* rhombohedral Ba₄ZrTaRu₂O₁₂ (space group R3̄m), +1% (0001) biaxial strain, out-of-plane dimension fixed: DFT-r2SCAN mean nearest-neighbour distance 2.186 angstrom, smallest first-neighbour distance of tantalum 2.014 angstrom, maximum first-shell bond length around tantalum 2.014 angstrom
* orthorhombic Ba₂Al₄Si₃Ge (space group C222): DFT-r2SCAN electronic density of states near the Fermi level (within about 0.4 eV) 0.303 states/eV per atom